Simulation summary

## TiTa7Fe4Ir6Sn8 [R3m, rhombohedral]
r2SCAN results
conventional cell volume (hexagonal axes): 1418 Å³
number of formula units Z: 3

## MgHfRuAu [F-43m, cubic]
LDA results
conventional cell volume: 259.9 Å³
number of formula units Z: 4

## NiCu2 [P-3m1]
PET-OMat-S (machine-learned potential) results
conventional cell volume: 34.05 Å³
number of atoms in the cell: 3
volume per atom: 11.35 Å³

## YLu3Ni4Sb4 [P-43m, cubic]
r2SCAN results
conventional cell volume: 244.3 Å³
number of atoms in the cell: 12
volume per atom: 20.36 Å³

## AgInSSe [Cc, monoclinic]
HSE06 results
conventional cell volume: 423.5 Å³
number of formula units Z: 4

## SrZnSi [P63/mmc, hexagonal]
r2SCAN results
conventional cell volume (6 atoms): 142.8 Å³

## LaY3S4 [I4/mmm, tetragonal]
r2SCAN results
conventional cell volume: 356.3 Å³
number of atoms in the cell: 16

## Cu2Al2SO3 [Cm, monoclinic]
SevenNet-0 (machine-learned potential) results
conventional cell volume (16 atoms): 182.9 Å³

## Zr4HfAlN6 [C2/m]
PET-OMAD-S (machine-learned potential) results
conventional cell volume: 301.6 Å³
number of atoms in the cell: 24

## LiBCl4 [I-4, tetragonal]
r²SCAN+rVV10 results
conventional cell volume (Z = 2): 265.3 Å³

## rock-salt HfN [Fm-3m, cubic]
LDA results
conventional cell volume (8 atoms): 89.42 Å³
volume per atom: 11.18 Å³

## BaSrIn2 [R3m]
HSE06 results
conventional cell volume (hexagonal axes, 12 atoms): 475.8 Å³

## RbLiPtF6 [P312, trigonal]
r²SCAN+SOC results
conventional cell volume: 148.4 Å³
number of formula units Z: 1
volume per atom: 16.49 Å³

## Ba3CaRh2O9 [C2/c]
r2SCAN results
conventional cell volume (Z = 4): 879.0 Å³

## Cu2MoO4 [Pn-3m]
HSE06 results
conventional cell volume (14 atoms): 551.7 Å³
volume per atom: 39.41 Å³

## KSr2Mg2S2F5 [I4/mmm, tetragonal]
r²SCAN+rVV10 results
conventional cell volume (24 atoms): 387.4 Å³